Crystal & Symmetry & Case & Method & Remark & Result \\
\hline
orthorhombic Al1 Au1 Ca1 Sr1 & Amm2, #38 & - & r2SCAN meta-GGA & - & Au 5d orbital occupancy per atom 9.8; band center ε_5d − E$_F$ of occupied Au states -5.00 eV; Al 3p orbital occupancy per atom 3.0; band center ε_3p − E$_F$ of occupied Al states -1.82 eV \\
tetragonal Al3 Cu12 Ge1 & P4/mmm, #123 & - & r2SCAN meta-GGA & - & formation energy from the elements -0.13 eV atom⁻¹ \\
trigonal Ir1 Se1 Te1 & P3m1, #156 & - & r²SCAN+rVV10 & - & λ at the reflectance dip 600 nm; reflectance at the local minimum of the reflection spectrum 34 % \\
tetragonal Cr2 N5 Nb1 Ti2 & I4mm, #107 & neutral vacancy on the N sublattice (V$_{N}$) (next to 1 Cr, 4 Nb and 1 Ti), relative to the pure elements, supercell of 50 atoms & SevenNet-l3i5 (machine-learned potential) & not the ground state & defect formation energy 1.18 eV \\
wurtzite ZnO & P63mc & N on O's site next to interstitial H & HSE06 hybrid DFT & N_O–H_i(+4) may not be converged; the host may rearrange around N_O(+3) & E$_{bind}$ (E$_F$ at the VBM, positive means attraction) -1.03 eV \\
TiRuFeGe & F-43m & +3% uniaxial strain along [001], other dimensions held & r2SCAN meta-GGA & - & strain energy per atom 13.90 meV per atom; uniaxial stress σ (positive in tension) 11.10 GPa \\
trigonal Nb1 S1 Se1 & P-3m1, #164 & - & r²SCAN+rVV10, from the optical spectrum & - & plasma frequency of the conduction electrons 1.63 eV \\
orthorhombic La1 Pd1 Sn3 & Pmn2$_1$, #31 & - & r2SCAN meta-GGA & - & free-carrier plasma energy without interband screening 3.03 eV; lowest of the three principal unscreened plasma energies 2.05 eV; energy of the lowest-lying plasmon 12.29 eV; plasmonic figure of merit −ε′/ε″ at 633 nm 0.03; solar-weighted absorptance of an optically thick sample 39 %; luminous transmittance of a 10 nm thick film 17 % \\